First-principles data

Nb3Ge (#86) by r2SCAN meta-GGA => K0 185 GPa
Ca3PI3 (I4132) by r²SCAN+rVV10 => K0 28 GPa
InTiCo2 (#225) by DFT (PBEsol) => K0 181 GPa
Ba6Bi3O (Cmc21) by DFT (PBEsol) => K0 22 GPa
TiGeO4 (#65) by r²SCAN+rVV10 => K0 247 GPa
Sn2Al3CoY3 (#189) by r2SCAN meta-GGA => K0 79 GPa
Cu2Bi5K3S10 (#58) by r²SCAN+rVV10 => K0 39 GPa
C32H24Br4N8O10Zn (#2) by r²SCAN+rVV10 => K0 20 GPa
Cs2Sr(SeO3)2 (R-3m) by r2SCAN meta-GGA => K0 35 GPa
AuYCaSi3 (#69) by r2SCAN meta-GGA => K0 92 GPa
CrMnTe3 (#148) by r²SCAN+rVV10 => K0 57 GPa
Mg15Sb (P-6m2) by r2SCAN meta-GGA => K0 41 GPa